Simulation summary

r²SCAN gives Pd6As (P4/mmm) an unscreened Drude plasma frequency ħω_p of 4.71 eV, a minimum unscreened ħω_p over polarizations of 4.23 eV, a LSPR quality factor −ε′/ε″ (λ = 633 nm) of 0.33, a solar absorptance of an opaque sample of 36 %, a T_vis of a 10 nm film of 26 % and a spectral width of the hyperbolic regime of 0.00 eV.

r²SCAN+U gives NaSc2UO6 (R3) a d_NN(Sc–O) of 2.06 Å, a d_NN(U–O) of 2.15 Å and a d_NN(Na–O) of 2.36 Å.

r²SCAN predicts that La2Pt4CuGa3 (P-4m2) has an absorption cross section per unit volume of a small sphere in water from 400 to 700 nm of 20 μm²/μm³ and an absorption cross section per unit volume of a small sphere in water from 700 to 1350 nm of 5.5 μm²/μm³.

r²SCAN predicts that Nb5H4 (I4/m) has an unscreened Drude plasma frequency ħω_p of 4.15 eV, a lowest-energy plasmon of 21.19 eV, a solar absorptance of an opaque sample of 42 %, a T_vis of a 10 nm film of 21 %, a spectral width of the hyperbolic regime of 0.00 eV and an interband ε_2 averaged over 800–2500 nm of 40.